Computed values

trigonal S1 Se1 Sn1 (P3m1) / DFT (LDA) / unit cell volume: 139.7 Å³ / number of atoms in the cell: 6
monoclinic calcium sulfide (Ca₆S₅) (C2/m) / DFT-r2SCAN / unit cell volume (Z = 2): 549.4 Å³
hexagonal YGaO₃ (P6₃cm) / HSEsol / unit cell volume (30 atoms): 359.1 Å³
HfN (P63/mmc) / DFT-PBE / unit cell volume (4 atoms): 46.42 Å³
tetragonal Nb-Pd compound Nb₃Pd₄ (I4/mmm) / SG4 / unit cell volume (Z = 2): 222.7 Å³
tetragonal Mg-Ir-Cu compound Mg₄IrCu (P4/mmm) / DFT-r2SCAN / unit cell volume: 101.9 Å³ / number of atoms in the cell: 6
rhombohedral zinc scandium titanium nitride (ZnSc₈Ti₉N₁₈) (R3̄m) / DFT-r2SCAN / unit cell volume (hexagonal axes): 1130 Å³ / number of formula units Z: 3
cubic Pd-Al compound Pd₃Al (Pm3̄m) / r2SCAN-L / unit cell volume: 59.12 Å³ / number of atoms in the cell: 4
titanium nitride / MEAM (force field) / unit cell volume (8 atoms): 76.17 Å³ / volume per atom: 9.521 Å³
orthorhombic Fe-Co-Ni compound FeCoNi₂ (Pmmm) / EAM (force field) / unit cell volume: 44.45 Å³ / number of formula units Z: 1
Ta4Ni3 (P6/mmm) / SevenNet-l3i5 (machine-learned potential) / unit cell volume (7 atoms): 103.9 Å³
cubic Nb-Sn-Ir compound Nb₆SnIr (Pm3̄) / PET-OMAD-S (machine-learned potential) / unit cell volume (Z = 1): 139.3 Å³